Calculated properties

Formula	Space group	Case	Functional	Remark	Electron band mass [mₑ]
InBPSb	R3m	+3% biaxial strain in the (0001) plane, other dimensions held	vdW-DF-C09	doubtful	0.09
CdMg2N2	P-3m1	-	r2SCAN	-	0.13